r2SCAN gives orthorhombic Mg5Sn6 [#71] a Sn 5s PDOS per atom integrated over occupied states of 1.8, a Sn 5s-band center vs. EF (occupied states) of -7.11 eV, a Sn 5p PDOS per atom integrated over occupied states of 3.1 and a Sn 5p-band center vs. EF (occupied states) of -2.95 eV.
r²SCAN+rVV10 predicts that monoclinic ScUSe4 [#10] has an unsigned on-site spin magnetic moment (U, w/ SOC) of 1.24 μB.
HSE06 gives tetragonal PaCl4 [#141] a calculated energy band gap of 3.04 eV.
r2SCAN gives Ca2ScTaO6 [I4/m] (remark: doubtful) a hole effective mass (harmonic mean over directions) of 0.823 m_0.
HSE06 gives orthorhombic KNaMgH4 [#63] a calculated direct band gap of 4.65 eV and a calculated fundamental gap including spin–orbit effects of 4.45 eV.
r²SCAN with HSE06 band edges predicts that a Cu antisite on the Y site in 2H-YCuO2 (growth conditions most conducive to defect formation) (remark: further charges may be stable) has a formation energy ΔEf with the Fermi level at the center of the bandgap of 0.99 eV.
r2SCAN predicts that orthorhombic In2SnO5 [#63] has an effective hole mass along the crystallographic c axis of 0.79 m_0, an effective hole mass parallel to a of 4.9 m_0 and a hole effective mass along [010] of 6.4 m_0.
r²SCAN+U+rVV10 predicts that monoclinic CsMoBr6 [#15] has a bulk modulus of 15 GPa.